Calculated properties

crystal; symmetry; system; theory; remark; result
FrKMnF5; Pmmm; -; GGA-PBEsol; doubtful; directionally averaged hole effective mass (harmonic mean) 2.051 m_0
Ni9SnZn2; P4/mmm; -; r2SCAN meta-GGA; -; DOS at EF with SOC 0.67 per eV per atom
MgNb2O6(100) with a Si(110) overlayer; -; -; r2SCAN+rVV10; -; "work of separation (WoS) 0.84 J m⁻²; shortest nearest-neighbor distance across the interface 1.73 Å; potential step due to the interface dipole 2.14 eV"
OPrSbZn; P4/nmm; -; r2SCAN meta-GGA; -; electron effective mass 0.19 m_0
FeN (iron mononitride); F-43m; 300 K; r2SCAN meta-GGA; These force constants put the top of the spectrum at 581 cm⁻¹, where frozen waves give 616, so the fit is doubtful; "median free path ℓ of the phonons that carry heat 490 nm; median speed of heat-carrying phonons 3.6 km/s; median heat-carrier lifetime 130 ps"
WMo2Te6; P3m1; -; r2SCAN with spin–orbit coupling; The undoped crystal's own electrons and holes change the coefficient by 10 μV/K or more up to 10¹⁸ per cm³ at 600 K and up to 10¹⁹ at 900 K, and the second set's often at heavier doping and lower temperature too. Those values hang on the gap, and on giving electrons and holes the same relaxation time. r2SCAN usually makes a gap too narrow. HSE06 gives these bands a gap of 0.87 eV; "number density of carriers of each sign without doping at 600 K 1.4e+17 per cm³; number density of carriers of each sign without doping at 900 K 2.6e+18 per cm³"
Al2B2O7Sr; R-3c; -; r2SCAN meta-GGA; -; "Sr-projected ⟨ωph⟩ 127 cm-1; Al-projected ⟨ωph⟩ 487 cm-1; B-projected ⟨ωph⟩ 918 cm-1; O-projected ⟨ωph⟩ 504 cm-1"
Al2Ca3Ni4; C2/m; -; r2SCAN meta-GGA; -; worst-axis ρ0λ 37.2 ×10⁻¹⁶ Ω m²
Ta5ZrCN2; P3m1; -; GGA-PBEsol; -; intrinsic resistivity at 300 K 19.7 micro-ohm cm
NbV5W4 (110) surface; P4/mmm; 8.6-Å-thick slab; HSE06 hybrid DFT; doubtful: it includes the strain energy of another functional's geometry; specific surface energy 3.02 J m⁻²
AlCuLaZn2; Imm2; -; r2SCAN meta-GGA; -; "modulus of the copper nuclear quadrupole coupling e²Qq/h 3.29 MHz; highest NQR transition frequency for Cu 1.65 MHz; aluminum electric field gradient (Vzz) -1.53 ×10²¹ V/m²; asymmetry parameter η of the Al EFG tensor 0.46; modulus of the aluminum nuclear quadrupole coupling e²Qq/h 5.41 MHz; highest NQR transition frequency for Al 1.57 MHz"
LaPt2Cu3; Cmmm; -; r2SCAN meta-GGA; metallic, and in good metals electrons carry most of the heat; "K/G 2.39; speed of sound (longitudinal) 4.40 km/s; shear-wave speed cs 2.28 km/s; average elastic wave velocity vm 2.55 km/s; Debye temperature 299 K; κph,min 0.77 W m⁻¹ K⁻¹"